{"formula": "PdCu₅", "sg": "Amm2", "xc": "DFT-r2SCAN", "interband ε2 (0.5 eV)": 52, "interband ε2 (0.75 eV)": 20, "interband ε2 (1 eV)": 22, "interband ε2 (1.25 eV)": 20, "interband ε2 (1.5 eV)": 16, "interband ε2 (2 eV)": 14}
{"formula": "La₃O₄At", "sg": "P4/mmm", "xc": "PET-MAD-S 1.6 (machine-learned potential)", "shear modulus (Hill average) [GPa]": 30.49, "Young's modulus (Hill average) [GPa]": 76.12, "elastic constant C11 [GPa]": 121.8, "elastic constant C12 [GPa]": 51.10, "elastic constant C13 [GPa]": 23.07, "elastic constant C33 [GPa]": 58.21}
{"formula": "Sc₅AsSe₄", "sg": "Immm", "xc": "DFT-r2SCAN", "bulk modulus [GPa]": 88}
{"formula": "Ra₂MgPoO₆", "sg": "Fm3̄m", "xc": "DFT-r2SCAN", "energy of formation [eV per atom]": -2.20}